Computed values

compound  symmetry  method  nearest-neighbour bond length d(P–O) [Å]  nearest-neighbour bond length d(Os–O) [Å]  nearest-neighbour bond length d(Cs–O) [Å]
Cs1 O8 Os1 P2  No. 147  DFT-r2SCAN  1.48  1.94  3.14